We ran r2SCAN+rVV10 on a (101) slab of Sr₃Al₂As₄ (C2/c) (terminated by Al over As, from the bulk band edges) and found that its E_vac − E_VBM is 3.8 eV. We ran r²SCAN on HfSe₂S (P2₁/m) and found that its cell volume per atom is 23 Å³/atom. When Ti₃SiO (Pm3̄m) is calculated with RPA@PBEsol (remark: doubtful: it includes the strain energy of another functional's geometry), the formation enthalpy is -1.2 eV atom⁻¹. When Ca₂NiTiO₆ (R3̄) is calculated with r2SCAN+U, the electronic dielectric constant is 9.22, the ionic dielectric constant ε_ion is 39.9, the index of refraction (n) is 3.04, the birefringence is 0.008, the sub-bandgap reflectance is 0.255 and the optical polarizability is 18.4 Å³ per formula unit.